compound & space group & method & result \\
\hline
HfWMo2N4 & P3m1 & GGA-PBEsol & conventional cell volume (Z = 1) 81.93 Å³ \\
Mg3PbSe4 & I-42m & DFT-LDA & conventional cell volume 454.9 Å³; number of formula units Z 2 \\
TlSiP & P-3m1 & optB86b-vdW & conventional cell volume (6 atoms) 135.2 Å³ \\
Cs2RaAm2O7 & I4/mmm & r²SCAN & unit cell volume (Z = 2) 451.9 Å³; volume per atom 18.83 Å³ \\
Cs3Ga2AlTe6 & I4/mcm & r²SCAN+rVV10 & unit cell volume (48 atoms) 1752 Å³ \\
manganese aluminum oxide & P4_122 & r²SCAN+U & unit-cell volume 274.1 Å³; number of formula units Z 4 \\
InGaSe2 & C2/c & GAM & volume of the unit cell 526.7 Å³; number of atoms in the cell 16 \\
RbLiTiS3 & C2/c & r²SCAN & unit cell volume 553.7 Å³; number of atoms in the cell 24; volume per atom 23.07 Å³ \\
Rh2Te3 & R-3c & r²SCAN & unit cell volume (hexagonal axes, 30 atoms) 694.8 Å³; volume per atom 23.16 Å³ \\
Ca2NpO4 & Pbam & r²SCAN & volume of the conventional unit cell (14 atoms) 202.3 Å³; volume per atom 14.45 Å³ \\
NbRhGe & F-43m & HSEsol & volume of the conventional unit cell 202.7 Å³; number of atoms in the cell 12; volume per atom 16.89 Å³ \\
rock-salt HfC & Fm-3m & r²SCAN+rVV10 & conventional cell volume (8 atoms) 99.28 Å³ \\
HgZn6Te7 & R3m & MACE-MPA-0 (machine-learned potential) & volume of the conventional unit cell (hexagonal axes, Z = 3) 1294 Å³ \\
LaScGa2 & Fm-3m & PET-OMat-S (machine-learned potential) & conventional cell volume (16 atoms) 369.1 Å³; volume per atom 23.07 Å³ \\
Ac2AlInTe4 & Pm & TM & unit-cell volume 253.4 Å³; number of formula units Z 1 \\
Al4PAsSb2 & R3m & r²SCAN+rVV10 & conventional cell volume (hexagonal axes) 605.3 Å³; number of formula units Z 3; volume per atom 25.22 Å³ \\
tellurantimony (antimony tritelluride) & - & LAK & volume of the conventional unit cell (hexagonal axes, 15 atoms) 549.6 Å³; volume per atom 36.64 Å³ \\
Fe5Rh3 & Im-3m & r²SCAN & conventional cell volume 208.4 Å³; number of formula units Z 2 \\
Zr6RhSn2 & P-62m & r²SCAN & unit cell volume 197.4 Å³; number of atoms in the cell 9 \\
Nb2MoO6(SeO3)2 & C2 & HSE06+D3 & cell volume 486.2 Å³; number of atoms in the cell 34; volume per atom 14.30 Å³ \\
Cd2TeSe & Pmc2_1 & PET-OMat-S (machine-learned potential) & unit cell volume 264.1 Å³; number of formula units Z 2 \\
Rb4LiInSn3 & Cc & r²SCAN & volume of the unit cell (Z = 4) 1460 Å³ \\
CsCaAs & P4/nmm & optB88-vdW & unit-cell volume 218.5 Å³; number of formula units Z 2 \\
L12 TiPt3 & Pm-3m & r²SCAN+SOC & volume of the conventional unit cell 60.16 Å³; number of atoms in the cell 4; volume per atom 15.04 Å³ \\